r²SCAN+rVV10 gives NaRb2SbSe2S2 in Fmm2 (remark: without LO-TO splitting) a highest phonon wavenumber at q = 0 (without LO–TO splitting) of 355 cm^-1. r²SCAN with HSE06 band edges predicts that AlGaAs2(001) covered by ZrNi3 (remark: this method failed its lab check) has a Schottky barrier Φn of 0.78 eV and a Schottky barrier Φp of 0.96 eV.